Simulation summary

formula  symmetry  method  spin splitting between the valence band edges [eV]  energy of the other spin channel's band edge above the conduction band minimum [eV]
Sc₁₂Os₃Br₁₆  P1̄  r²SCAN+rVV10  0.05  0.78
Zn₂V₃O₈  P6₃mc  r²SCAN+U  1.21  0.60
K₃WBr₂Cl₆  C2/m  r²SCAN+U+rVV10  0.01  0.56
La₆ReO₁₂  R3̄  DFT (r2SCAN)  2.12  0.31
TlInPuCl₆  Pc  r²SCAN+U  0.09  1.10
LiCe₂Br₆  C2/m  r²SCAN+rVV10  3.45  0.21